Computed values

Compound, Symmetry, Functional, Result
PtZr3SSe7, P3m1, HSE06+D3(BJ), unit cell volume (Z = 1) 270.3 Å³
AgAl2Sc3Se8, #160, PET-MAD-S 1.6 (machine-learned potential), "unit cell volume (hexagonal axes, Z = 3) 1001 Å³"
Y2Se3O10, #15, HSE06, unit cell volume (60 atoms) 822.6 Å³; volume per atom 13.71 Å³
Hf7MnBa16O32, #123, PBE0, unit cell volume (56 atoms) 919.5 Å³; volume per atom 16.42 Å³
Bi2GeN2O2, #164, LDA, unit cell volume 116.1 Å³; number of atoms in the cell 7
BaMn2P2, P-3m1, SevenNet-l3i5 (machine-learned potential), unit cell volume (5 atoms) 98.56 Å³
MnNaO2, #58, r2SCAN+U+rVV10, unit cell volume (Z = 2) 88.48 Å³; volume per atom 11.06 Å³
In3Zn3Ag2, #155, r2SCAN, "unit cell volume (hexagonal axes, 24 atoms) 457.4 Å³"
Ti6AlSiC4, P-6m2, LDA, unit cell volume 142.1 Å³; number of formula units Z 1; volume per atom 11.84 Å³
InLa5, #123, PBEsol, unit cell volume 194.8 Å³; number of atoms in the cell 6; volume per atom 32.47 Å³
TaSc2FeS6, #119, r2SCAN+rVV10, unit cell volume 1618 Å³; number of atoms in the cell 80
Co2Sn3Pb, Fmm2, r2SCAN, unit cell volume 448.1 Å³; number of formula units Z 4; volume per atom 18.67 Å³